Calculated properties

crystal  space group  functional  result
In1 Mg1 Ni1 Pd1  F-43m, cubic  SevenNet-l3i5 (machine-learned potential)  cell volume V 256.8 Å³; number of formula units Z 4; volume per atom 16.05 Å³
S3 Si1  P2_1/c, monoclinic  r2SCAN+rVV10  cell volume V 393.8 Å³; number of atoms in the cell 16
In1 Pd8 Sn2  Immm, orthorhombic  r2SCAN+D3(BJ)-ATM  cell volume V 365.8 Å³; number of formula units Z 2
langasite-type STGS  -  revPBE  cell volume V 322.0 Å³; number of atoms in the cell 23